Simulation summary

With OFR2, we obtain for CaGa₂P₂O₇ (R32) a conventional cell volume (hexagonal axes, Z = 3) of 526.4 Å³ and a volume per atom of 14.62 Å³. Calculations on indium aluminum arsenide (InAlAs₂) (P3m1) with DFT (PBEsol) yield a cell volume V of 101.8 Å³, a number of formula units Z of 1 and a volume per atom of 25.44 Å³. With DFT (PBEsol), we obtain for Pt₄Ni₃PdAu₄Ga₄ (I4mm) a unit cell volume of 456.4 Å³ and a number of atoms in the cell of 32. With PBE0, we obtain for AlSbO4 (P21/c) a conventional cell volume (12 atoms) of 122.6 Å³. Calculations on manganese gallium oxide (Mn₃GaO₆) (Ia3̄) with r²SCAN+U yield a cell volume V of 830.4 Å³ and a number of formula units Z of 8. With DFT (r2SCAN), we obtain for CdPb₄Se₃Te₂ (Cm) a cell volume V of 603.7 Å³ and a number of atoms in the cell of 20. Calculations on the Mg-In compound MgIn₃ (Fmmm) with r²SCAN+rVV10+SOC yield a unit cell volume of 381.7 Å³ and a number of atoms in the cell of 16. Calculations on cesium terbium cadmium selenide (CsTbCdSe₃) (Cmcm) with revPBE+D3 yield a cell volume of 741.8 Å³ and a number of formula units Z of 4. With hybrid DFT (HSE06), we obtain for ordered Mg₀.₅Zn₀.₁₂₅Cd₀.₃₇₅S (P1) a cell volume V (16 atoms) of 373.4 Å³. Calculations on cubic antiperovskite Ba₃NBi with DFT (PBE) yield a volume of the unit cell of 173.4 Å³ and a number of formula units Z of 1. Calculations on uranium neptunium fluoride (UNp₂F₁₁) (Ibam) with r²SCAN+U yield a unit cell volume of 998.5 Å³, a number of atoms in the cell of 56 and a volume per atom of 17.83 Å³. With DFT (r2SCAN), we obtain for ThTi2N4 (P212121) a unit cell volume (Z = 4) of 391.7 Å³ and a volume per atom of 13.99 Å³. With BEEF-vdW, we obtain for YCuSnSeS₂ (Cc) a unit cell volume of 558.5 Å³ and a number of formula units Z of 4. With DFT (PBEsol), we obtain for indium telluride (In₂Te₃) (R3̄c) a unit cell volume (hexagonal axes, 30 atoms) of 959.0 Å³. With DFT (PBEsol), we obtain for CsYIn₂BrCl₅ (P1) a conventional cell volume of 348.3 Å³ and a number of formula units Z of 1. With DFT (LDA), we obtain for ThCr2Si2-type BaPd₂As₂ a volume of the conventional unit cell of 200.0 Å³, a number of atoms in the cell of 10 and a volume per atom of 20.00 Å³. Calculations on the Sc-Mg-Pd-Zn compound ScMg₂Pd₂Zn₂ (C2/m) with DFT (r2SCAN) yield a unit-cell volume of 233.0 Å³ and a number of atoms in the cell of 14. Calculations on potassium lithium zirconium nitride (KLiZrN₂) (P4̄m2) with PET-OMat-S (machine-learned potential) yield a volume of the unit cell of 89.40 Å³ and a number of atoms in the cell of 5. Calculations on the Sc-Ta compound Sc₂Ta (C2/m) with DFT (r2SCAN) yield a unit cell volume (Z = 4) of 261.4 Å³. Calculations on rubidium chloride (RbCl₂) (I4/mmm) with SevenNet-l3i5+D3(BJ) (machine-learned potential) yield a unit cell volume (Z = 4) of 407.9 Å³. With DFT (r2SCAN), we obtain for nickel silicide (Ni₂Si) (Fm3̄m) a volume of the unit cell of 145.8 Å³ and a number of formula units Z of 4. With PET-OMAD-S (machine-learned potential), we obtain for vanadium tungsten silicide (VW₂Si₆) (Immm) a unit cell volume (18 atoms) of 235.8 Å³. With DFT (PBEsol), we obtain for ZrSi₂O₆ (C2/c) a volume of the conventional unit cell of 463.9 Å³ and a number of formula units Z of 4. Calculations on Zr2WAu (P4/mmm) with DFT (r2SCAN) yield a unit cell volume of 77.24 Å³ and a number of formula units Z of 1.